DFT results

- Ni9TaTi2 in P4/mmm, No. 123: r2SCAN plasma frequency 2.89 eV, square root of the mean-square Fermi velocity 2.09 ×10⁵ m/s, λ × ρ_0 14.6 ×10⁻¹⁶ Ω m², plasma frequency along the direction where it is lowest 2.72 eV, largest intraband plasma frequency 2.97 eV, electrical resistivity times electron mean free path (ρ·λ) for transport along the best axis 13.4 ×10⁻¹⁶ Ω m²
- Cr3RhB3 in Cmcm: r2SCAN plasma frequency 1.69 eV, square root of the mean-square Fermi velocity 1.90 ×10⁵ m/s, λ × ρ_0 35.5 ×10⁻¹⁶ Ω m², plasma frequency along the direction where it is lowest 0.94 eV, largest intraband plasma frequency 2.35 eV, electrical resistivity times electron mean free path (ρ·λ) for transport along the best axis 20.6 ×10⁻¹⁶ Ω m²
- Sc3CS2 in C2/m, No. 12: r2SCAN plasma frequency 3.94 eV, square root of the mean-square Fermi velocity 5.58 ×10⁵ m/s, λ × ρ_0 18.3 ×10⁻¹⁶ Ω m², plasma frequency along the direction where it is lowest 3.35 eV, largest intraband plasma frequency 4.26 eV, electrical resistivity times electron mean free path (ρ·λ) for transport along the best axis 16.1 ×10⁻¹⁶ Ω m²
- Zn4Fe5 in I4/mmm, No. 139: r2SCAN plasma frequency 5.52 eV, square root of the mean-square Fermi velocity 5.19 ×10⁵ m/s, λ × ρ_0 10.9 ×10⁻¹⁶ Ω m², plasma frequency along the direction where it is lowest 5.47 eV, largest intraband plasma frequency 5.63 eV, electrical resistivity times electron mean free path (ρ·λ) for transport along the best axis 9.60 ×10⁻¹⁶ Ω m²
- Y2Pt3InGa4 in P-4m2: r2SCAN plasma frequency 4.95 eV, square root of the mean-square Fermi velocity 6.27 ×10⁵ m/s, λ × ρ_0 13.4 ×10⁻¹⁶ Ω m², plasma frequency along the direction where it is lowest 3.00 eV, largest intraband plasma frequency 5.68 eV, electrical resistivity times electron mean free path (ρ·λ) for transport along the best axis 10.2 ×10⁻¹⁶ Ω m²
- Al2PdMgSc4 in R-3m, No. 166: r2SCAN plasma frequency 2.60 eV, square root of the mean-square Fermi velocity 3.48 ×10⁵ m/s, λ × ρ_0 26.5 ×10⁻¹⁶ Ω m², plasma frequency along the direction where it is lowest 2.54 eV, largest intraband plasma frequency 2.70 eV, electrical resistivity times electron mean free path (ρ·λ) for transport along the best axis 25.0 ×10⁻¹⁶ Ω m²
- Sn2Pt5Rh in Pbam, No. 55: r2SCAN plasma frequency 2.32 eV, square root of the mean-square Fermi velocity 2.49 ×10⁵ m/s, λ × ρ_0 24.5 ×10⁻¹⁶ Ω m², plasma frequency along the direction where it is lowest 2.30 eV, largest intraband plasma frequency 2.35 eV, electrical resistivity times electron mean free path (ρ·λ) for transport along the best axis 23.6 ×10⁻¹⁶ Ω m²
- Rh3H8 in Pm-3m, No. 221: r2SCAN plasma frequency 3.83 eV, square root of the mean-square Fermi velocity 3.65 ×10⁵ m/s, λ × ρ_0 13.5 ×10⁻¹⁶ Ω m²
- Pt8CoCr2 in C2/m, No. 12: r2SCAN plasma frequency 2.43 eV, square root of the mean-square Fermi velocity 1.90 ×10⁵ m/s, λ × ρ_0 17.7 ×10⁻¹⁶ Ω m², plasma frequency along the direction where it is lowest 2.22 eV, largest intraband plasma frequency 2.57 eV, electrical resistivity times electron mean free path (ρ·λ) for transport along the best axis 15.2 ×10⁻¹⁶ Ω m²
- Ni4DyB in P6/mmm, No. 191: r2SCAN plasma frequency 3.62 eV, square root of the mean-square Fermi velocity 4.13 ×10⁵ m/s, λ × ρ_0 16.2 ×10⁻¹⁶ Ω m², plasma frequency along the direction where it is lowest 2.77 eV, largest intraband plasma frequency 4.89 eV, electrical resistivity times electron mean free path (ρ·λ) for transport along the best axis 9.26 ×10⁻¹⁶ Ω m²
- Bi2CoTm6 in P-62m, No. 189: r2SCAN+rVV10 plasma frequency 1.91 eV, square root of the mean-square Fermi velocity 2.78 ×10⁵ m/s, λ × ρ_0 41.5 ×10⁻¹⁶ Ω m², plasma frequency along the direction where it is lowest 1.46 eV, largest intraband plasma frequency 2.59 eV, electrical resistivity times electron mean free path (ρ·λ) for transport along the best axis 25.0 ×10⁻¹⁶ Ω m²
- IrZn6 in Fm-3m: r2SCAN plasma frequency 4.41 eV, square root of the mean-square Fermi velocity 6.17 ×10⁵ m/s, λ × ρ_0 16.6 ×10⁻¹⁶ Ω m²
- SrAg3Sn in Cm: r2SCAN plasma frequency 3.93 eV, square root of the mean-square Fermi velocity 6.49 ×10⁵ m/s, λ × ρ_0 22.5 ×10⁻¹⁶ Ω m², plasma frequency along the direction where it is lowest 3.52 eV, largest intraband plasma frequency 4.35 eV, electrical resistivity times electron mean free path (ρ·λ) for transport along the best axis 18.2 ×10⁻¹⁶ Ω m²
- ZnAu4Ag in C2/m, No. 12: r2SCAN plasma frequency 8.03 eV, square root of the mean-square Fermi velocity 12.5 ×10⁵ m/s, λ × ρ_0 9.73 ×10⁻¹⁶ Ω m², plasma frequency along the direction where it is lowest 7.91 eV, largest intraband plasma frequency 8.19 eV, electrical resistivity times electron mean free path (ρ·λ) for transport along the best axis 9.47 ×10⁻¹⁶ Ω m²
- AlIr2Fe4Si in P-4m2, No. 115: r2SCAN plasma frequency 4.67 eV, square root of the mean-square Fermi velocity 4.54 ×10⁵ m/s, λ × ρ_0 11.9 ×10⁻¹⁶ Ω m², plasma frequency along the direction where it is lowest 4.64 eV, largest intraband plasma frequency 4.69 eV, electrical resistivity times electron mean free path (ρ·λ) for transport along the best axis 11.7 ×10⁻¹⁶ Ω m²
- RuYSi3 in I4mm, No. 107: r2SCAN plasma frequency 4.45 eV, square root of the mean-square Fermi velocity 5.95 ×10⁵ m/s, λ × ρ_0 15.8 ×10⁻¹⁶ Ω m², plasma frequency along the direction where it is lowest 4.02 eV, largest intraband plasma frequency 5.21 eV, electrical resistivity times electron mean free path (ρ·λ) for transport along the best axis 11.5 ×10⁻¹⁶ Ω m²
- IrSr6Sb2 in P-62m, No. 189: r2SCAN+rVV10 plasma frequency 0.63 eV, square root of the mean-square Fermi velocity 1.26 ×10⁵ m/s, λ × ρ_0 188 ×10⁻¹⁶ Ω m², plasma frequency along the direction where it is lowest 0.47 eV, largest intraband plasma frequency 0.86 eV, electrical resistivity times electron mean free path (ρ·λ) for transport along the best axis 116 ×10⁻¹⁶ Ω m²
- Ga2BaSi2 in Cmcm, No. 63: r2SCAN plasma frequency 2.13 eV, square root of the mean-square Fermi velocity 5.18 ×10⁵ m/s, λ × ρ_0 60.0 ×10⁻¹⁶ Ω m², plasma frequency along the direction where it is lowest 1.78 eV, largest intraband plasma frequency 2.42 eV, electrical resistivity times electron mean free path (ρ·λ) for transport along the best axis 49.5 ×10⁻¹⁶ Ω m²
- AlFeMn2 in Imm2, No. 44: r2SCAN plasma frequency 2.49 eV, square root of the mean-square Fermi velocity 2.72 ×10⁵ m/s, λ × ρ_0 22.5 ×10⁻¹⁶ Ω m², plasma frequency along the direction where it is lowest 1.51 eV, largest intraband plasma frequency 2.94 eV, electrical resistivity times electron mean free path (ρ·λ) for transport along the best axis 16.1 ×10⁻¹⁶ Ω m²
- In3Sc2La in P4/mmm, No. 123: r2SCAN plasma frequency 3.01 eV, square root of the mean-square Fermi velocity 3.82 ×10⁵ m/s, λ × ρ_0 23.6 ×10⁻¹⁶ Ω m², plasma frequency along the direction where it is lowest 1.84 eV, largest intraband plasma frequency 3.45 eV, electrical resistivity times electron mean free path (ρ·λ) for transport along the best axis 18.5 ×10⁻¹⁶ Ω m²
- Ga16Pd7Zr6 in Fm-3m, No. 225: r2SCAN plasma frequency 2.71 eV, square root of the mean-square Fermi velocity 3.19 ×10⁵ m/s, λ × ρ_0 25.9 ×10⁻¹⁶ Ω m²
- Zn3Mg4 in P6_3/m, No. 176: r2SCAN plasma frequency 5.81 eV, square root of the mean-square Fermi velocity 9.21 ×10⁵ m/s, λ × ρ_0 14.0 ×10⁻¹⁶ Ω m², plasma frequency along the direction where it is lowest 5.76 eV, largest intraband plasma frequency 5.84 eV, electrical resistivity times electron mean free path (ρ·λ) for transport along the best axis 13.8 ×10⁻¹⁶ Ω m²
- InCuY4 in C2/c, No. 15: r2SCAN plasma frequency 2.11 eV, square root of the mean-square Fermi velocity 2.59 ×10⁵ m/s, λ × ρ_0 31.0 ×10⁻¹⁶ Ω m², plasma frequency along the direction where it is lowest 1.67 eV, largest intraband plasma frequency 2.65 eV, electrical resistivity times electron mean free path (ρ·λ) for transport along the best axis 21.7 ×10⁻¹⁶ Ω m²
- YRuGe2 in P21/m: r2SCAN plasma frequency 3.52 eV, square root of the mean-square Fermi velocity 5.26 ×10⁵ m/s, λ × ρ_0 22.5 ×10⁻¹⁶ Ω m², plasma frequency along the direction where it is lowest 2.36 eV, largest intraband plasma frequency 4.11 eV, electrical resistivity times electron mean free path (ρ·λ) for transport along the best axis 17.5 ×10⁻¹⁶ Ω m²